| formula | symmetry | theory | reflectivity (450 nm) [%] | reflectivity (550 nm) [%] | reflectivity (633 nm) [%] | reflectivity (650 nm) [%] |
|---|---|---|---|---|---|---|
| Au<sub>10</sub>MgSr | Pmmm | r²SCAN | 48 | 63 | 66 | 67 |
| Pd4Pt5Ga4 | I4/m | r²SCAN | 52 | 58 | 60 | 61 |
| Sn<sub>5</sub>SbTe<sub>4</sub> | I4/mmm | r2SCAN+rVV10 | 74 | 72 | 78 | 78 |
| In<sub>4</sub>RuBa | Pmma | r²SCAN | 51 | 54 | 55 | 54 |